{"formula": "monoclinic ordered Sn0.25Si0.25Ge0.5", "sg": "Pm, no. 6", "case": "ε_[010] = +2%, uniaxial", "xc": "GFN1-xTB (tight binding)", "softest optical mode frequency at q = 0 (negative if unstable) [cm⁻¹]": 12.74}
{"formula": "monoclinic NbS2Cl2", "sg": "C2/m, no. 12", "xc": "optB86b-vdW", "theoretical minimum direct band gap [eV]": 1.34}
{"formula": "EuAg2Si2", "sg": "I4/mmm", "xc": "r2SCAN", "Eu 5d electron count per atom (filled states)": 1.9, "centroid of the occupied Eu 5d PDOS (EF = 0) [eV]": -3.18, "Eu 4f electron count per atom (filled states)": 6.8, "centroid of the occupied Eu 4f PDOS (EF = 0) [eV]": -0.34, "Ag 4d electron count per atom (filled states)": 9.7, "centroid of the occupied Ag 4d PDOS (EF = 0) [eV]": -5.40}
{"formula": "Mg8Hg3TcTe12", "sg": "P1", "xc": "r2SCAN+rVV10", "net spin moment [μB per atom]": 0.00}
{"formula": "russellite WBi2O6", "xc": "r2SCAN", "effective mass of holes in the b direction [m₀]": 2.5, "c-axis hole mass mh,c [m₀]": 6.7, "mh* along a [m₀]": 6.8}
{"formula": "monoclinic ZrO2", "sg": "P21/c", "case": "N on O's site next to Nb on Zr's site", "xc": "HSE06", "remark": "N_O–Nb_Zr(+6) may not be converged", "Eb for Fermi level at the host's own trapped hole's level (> 0 is attractive) [eV]": -0.37}
{"formula": "P41212 TeO2(101) on I4/mmm Ba2SnO4(001)", "xc": "r2SCAN+rVV10", "ideal work of separation (W_sep) [J/m2]": 0.848, "closest atomic contact across the interface [angstrom]": 1.93, "interfacial dipole shift [eV]": 2.20}
{"formula": "trigonal Sb3SeBr7", "sg": "P3m1, no. 156", "xc": "r2SCAN+rVV10", "hull distance [meV per atom]": 32, "cohesive energy per atom [eV per atom]": 2.54, "density [g cm⁻³]": 4.70, "formation energy E_f calculated with spin–orbit coupling (SOC) [eV per atom]": -0.575}
{"formula": "LiNi2P3O10", "sg": "P21/m", "xc": "HSE06", "largest absolute integrated magnetization in any Ni atomic sphere [μ_B]": 1.75}
{"formula": "tetragonal Ga2Ni2Ba", "sg": "I4/mmm, no. 139", "xc": "revTPSS", "theoretical Eg [eV]": 0.00}
{"formula": "tetragonal Ir2MnMo", "sg": "P4/mmm, no. 123", "xc": "r2SCAN", "lightness (L*)": 84, "a*": 0.00, "CIE 1976 b* coordinate": -1, "CIELAB chroma C*": 1}
{"formula": "SrAg2SiSe2S2", "sg": "C2", "xc": "HSE06", "theoretical Eg [eV]": 1.35}
{"formula": "monoclinic MgBaSe2", "sg": "Cm, no. 8", "xc": "r2SCAN", "relative permittivity εr (electronic contribution, averaged over directions)": 5.665, "directionally averaged long-wavelength refractive index": 2.380}
{"formula": "KTlZn2As2", "sg": "P-3m1", "xc": "r2SCAN-L", "theoretical Eg [eV]": 0.75}
{"formula": "B-type Sc2O3", "sg": "C2/m", "case": "Sc vacancy, site 4i at 0.19 0 0.14, in the growth that favours it most", "xc": "r2SCAN with HSE06 band edges", "remark": "further charges may be stable", "midgap formation energy [eV]": 1.02}
{"formula": "monoclinic C14H10Br2HgN4S2", "sg": "C2/c, no. 15", "xc": "r2SCAN+rVV10", "average Bader charge of Hg [e]": 0.77, "average Bader charge of C [e]": 0.20, "average Bader charge of N [e]": -0.99, "average Bader charge of H [e]": 0.10, "average Bader charge of S [e]": 0.15, "average Bader charge of Br [e]": -0.49}
{"formula": "orthorhombic V2LiO5", "sg": "Pnma, no. 62", "xc": "r2SCAN+U", "elastic constant C44 [GPa]": 18.5, "elastic constant C55 [GPa]": 39.4, "elastic constant C66 [GPa]": 52.3}
{"formula": "Ti4NbAl3", "sg": "P4/mmm", "xc": "r2SCAN", "Im ε_inter at ħω = 0.5 eV": 54, "Im ε_inter at ħω = 0.75 eV": 39, "Im ε_inter at ħω = 1 eV": 39, "Im ε_inter at ħω = 1.25 eV": 43, "Im ε_inter at ħω = 1.5 eV": 36, "Im ε_inter at ħω = 2 eV": 31}
{"formula": "(20-21)-oriented NiAs-type SnAu surface", "xc": "r2SCAN", "work function φ [eV]": 4.38}
{"formula": "monoclinic InBiSb2Se6", "sg": "Cm, no. 8", "xc": "rVV10", "softest optical mode frequency at q = 0 (negative if unstable) [cm⁻¹]": 43.10}
{"formula": "cubic Pd2Tl2O7", "sg": "Fd-3m, no. 227", "xc": "r2SCAN shifted to the HSE06 gap", "optical absorption coefficient for vertical transitions at a wavelength of 589 nm [per μm]": 0.00, "ideal solar conversion efficiency of a 0.5 micron thick PV cell without phonon-assisted absorption [%]": 3.6}
{"formula": "tetragonal GaNiPd2", "sg": "P4/mmm, no. 123", "xc": "PET-OMat-S (machine-learned potential)", "formation energy [eV per atom]": -0.39}
{"formula": "orthorhombic Bi3RhSr", "sg": "Pmn21, no. 31", "xc": "r2SCAN+rVV10", "Im ε_inter at ħω = 0.5 eV": 54, "Im ε_inter at ħω = 0.75 eV": 37, "Im ε_inter at ħω = 1 eV": 28, "Im ε_inter at ħω = 1.25 eV": 24, "Im ε_inter at ħω = 1.5 eV": 24, "Im ε_inter at ħω = 2 eV": 20}
{"formula": "Si0.81La0.14Al0.05O1.41N0.33 glass", "xc": "r2SCAN+rVV10", "remark": "a learned potential made the glass", "k_min(300 K) in the Cahill-Pohl model [W/m-K]": 1.1, "Cahill–Pohl κ_min in the high-temperature limit [W/m-K]": 1.3, "longitudinal wave velocity [km/s]": 6.20, "S-wave velocity [km/s]": 3.51}
{"formula": "tetragonal Sn4Pt3PdCa2", "sg": "P-4m2, no. 115", "xc": "r2SCAN", "D(EF) [per eV per atom]": 0.41}
{"formula": "Y2Mo1.5Mn0.5O7", "sg": "Fd-3m, no. 227", "case": "random solid solution", "xc": "r2SCAN+U", "mean abs. μ_spin in Mn spheres [μ_B]": 3.44, "mean abs. μ_spin in Mo spheres [μ_B]": 0.93}
{"formula": "amorphous Si13Se87", "xc": "r2SCAN+rVV10", "remark": "a learned potential made the glass; this method failed its lab check; its conductivities tend to be low", "thermal conductivity at 100 K from Allen-Feldman theory [W/m-K]": 0.114, "thermal conductivity at 150 K from Allen-Feldman theory [W/m-K]": 0.120, "thermal conductivity at 200 K from Allen-Feldman theory [W/m-K]": 0.123, "thermal conductivity at 250 K from Allen-Feldman theory [W/m-K]": 0.124, "thermal conductivity at 400 K from Allen-Feldman theory [W/m-K]": 0.126, "thermal conductivity at 500 K from Allen-Feldman theory [W/m-K]": 0.127}
{"formula": "orthorhombic Sc4CS", "sg": "Imma, no. 74", "xc": "r2SCAN", "R(450 nm) [%]": 32, "R(550 nm) [%]": 39, "R(633 nm) [%]": 41, "R(650 nm) [%]": 41}
{"formula": "tetragonal Al2PdIr2FeTi2", "sg": "P-4m2, no. 115", "xc": "SevenNet-l3i5 (machine-learned potential)", "V/N [Å³ per atom]": 14.2}
{"formula": "Sr2Ca2Au3", "sg": "R-3m", "xc": "r2SCAN", "formation energy [eV per atom]": -0.69}
{"formula": "LiBeP", "sg": "P4/nmm", "case": "(001) surface", "xc": "r2SCAN", "surface energy per unit area [J/m2]": 0.43}
{"formula": "tetragonal AgRh3La2Sb4", "sg": "P-4m2, no. 115", "xc": "r2SCAN", "average Bader charge of La [e]": 1.59, "average Bader charge of Rh [e]": -0.86, "average Bader charge of Ag [e]": -0.26, "average Bader charge of Sb [e]": -0.08}